Co-Al compound CoAl2 [P-62m, hexagonal] by DFT-r2SCAN -> unit cell volume 114.7 Å³, number of atoms in the cell 9, volume per atom 12.75 Å³
TiNbCu2Al4 [P-4m2] by DFT-PBE -> unit cell volume 121.3 Å³, number of atoms in the cell 8
ordered In0.5Ga0.5Te [R-3m, rhombohedral] by DFT (LDA) -> unit cell volume (hexagonal axes) 316.9 Å³, number of atoms in the cell 12
Ti-Pd-In-Ga compound Ti2Pd2InGa [P-6m2, hexagonal] by DFT-PBEsol -> unit cell volume (6 atoms) 95.12 Å³